Computed values

compound	symmetry	case	theory	remark	result
Sc2Mn2Ga2C	C2/m	-	MACE-MPA-0 (machine-learned potential)	-	frequency of the lowest Γ-point optical mode (negative values denote imaginary frequencies) 98.27 cm-1
ordered GaAl0.5In0.5NAs	Pm	-	vdW-DF3-opt2	-	enthalpy of formation -0.36 eV per atom
La2PdCuO6	R-3	(0001)-plane biaxial strain: +2%	DFT (r2SCAN)	-	density of electronic states g(E) within roughly 0.2 eV on either side of the Fermi level 0.437 states/eV per atom; strain energy per atom 8.163 meV/atom; avg. in-plane stress (+ = tension) 5.395 GPa
ThRu2Si2	I4/mmm	-	DFT (r2SCAN)	-	shortest Ru–Si bond length 2.39 angstrom; shortest Th–Ru bond length 3.22 angstrom
MgCdZnSe2S	P21	-	PBE0-1/3	-	computed E_gap 3.80 eV
ZrPd6Cu(110)	P4/mmm	-	DFT (r2SCAN)	-	surface formation energy 1.83 J m-2
WMo2CrN4	P-6m2	P substituting for N (next to 3 Mo and 3 W), 1 in 16	DFT-PBEsol	-	substitutional energy 2.55 eV
HgCd2Te3	Cmc21	-	HSE06+SOC	-	σ/τ (undoped, 600 K) 0.0017 ×10¹⁸ per Ω m s; σ/τ (undoped, 900 K) 0.037 ×10¹⁸ per Ω m s
BaSrPt(11-20)	P3m1	film 8.8 angstroms in thickness	r²SCAN+D3(BJ)	-	density of electronic states g(E) within roughly 0.2 eV on either side of the Fermi level 0.357 states/eV per atom
Mg2Ga2Se5	P-3m1	for T = 300 K	r²SCAN+rVV10	-	frequency below which phonons contribute 50% of κL 55 cm-1; frequency below which phonons contribute 90% of κL 100 cm-1
K2CrO4	Pnma	(010) surface, ending in O over K2CrO2, from the bulk band edges	hybrid DFT (HSE06)	-	VBM depth below vacuum 7.59 eV
MgTeO4	P2/c	-	hybrid DFT (HSE06)	without LO-TO splitting	highest-frequency Γ mode without LO–TO splitting 838 cm-1
MoSeTe	Pm	(001)-plane biaxial strain: -0.5%	r²SCAN+D3(BJ)	-	longest Mo bond length in the first coordination shell 2.867 angstrom; strain along the (001) plane normal 0.606 %
ordered Mg0.5Zn1.5SiO4	C2	neutral Li interstitial defect, supercell size: 28 atoms	DFT (r2SCAN)	-	computed largest energy gap near the Fermi level 3.579 eV; computed energy gap between occupied and unoccupied states 0.000 eV
MgAs2	I4122	Sc incorporated on the As sublattice	r²SCAN, against HSE06's band edges	-	donor energy level below the bottom of the conduction band 0.48 eV; acceptor level above the VBM 1.25 eV; depth ΔE of the deepest defect level from the closer of Ec and Ev 0.48 eV
Mn2B2Si	Cmmm	(001)-plane biaxial strain: -2.4%	SCAN+rVV10	-	density of electronic states g(E) within roughly 0.2 eV on either side of the Fermi level 0.325 states/eV per atom; strain energy per atom 22.86 meV/atom; avg. in-plane stress (+ = tension) -17.58 GPa
La8Ga2Al	C2/m	-	DFT (r2SCAN)	-	Im ε_inter at ħω = 0.5 eV 80; Im ε_inter at ħω = 0.75 eV 64; Im ε_inter at ħω = 1 eV 50; Im ε_inter at ħω = 1.25 eV 42; Im ε_inter at ħω = 1.5 eV 34; Im ε_inter at ħω = 2 eV 26
Ti3MoNi	Cmcm	-	DFT (r2SCAN)	-	EFG tensor eigenvalue Vzz for Mo -1.33 ×10²¹ V/m²; EFG asymmetry parameter η at the Mo site 0.63; magnitude of CQ(Mo) 0.709 MHz; highest NQR transition frequency for Mo 0.199 MHz; EFG tensor eigenvalue Vzz for Ni 2.41 ×10²¹ V/m²; EFG asymmetry parameter η at the Ni site 0.13
La3O4Br	Cmcm	for T = 600 K	DFT (r2SCAN)	-	frequency below which phonons contribute 50% of κL 73 cm-1; frequency below which phonons contribute 90% of κL 255 cm-1
CsOH·2H2O	Pca21	Ca incorporated on the Cs sublattice, 4a site at (0.15, 0.4, 0.39)	r²SCAN with HSE06 band edges	further charges may be stable	number of unpaired electrons in the +1 charge state 0.00; number of unpaired electrons in the 0 charge state 1
Pd6PtCu5	Cmmm	-	DFT (r2SCAN)	-	Pd 4d orbital occupancy per atom 9.4; occupied Pd 4d band centre relative to EF -2.65 eV; Pt 5d orbital occupancy per atom 9.1; occupied Pt 5d band centre relative to EF -2.97 eV; Cu 3d orbital occupancy per atom 9.8; occupied Cu 3d band centre relative to EF -2.17 eV
Cs3US4	Cmmm	-	r²SCAN+rVV10	-	me* along c 5.5 m₀; electron m* (∥ a) 22 m₀
Sr3CdO4	Cmmm	-	DFT (r2SCAN)	-	mean atomic volume 16.0 Å³/atom
Ni3CuSn3(010)	Cm	film 8.1 angstroms in thickness	DFT-PBEsol	-	surface formation energy 1.23 J m-2